HSE06+D3(BJ) predicts that SnBr2I2 (space group C2/c, no. 15) (at 1.5 GPa) has a lowest optical phonon at the zone centre (negative if imaginary) of 26.90 cm⁻¹.

PBEsol gives Pb4CdSnS6 (space group P-3m1) a lowest optical phonon at the zone centre (negative if imaginary) of 30.69 cm⁻¹.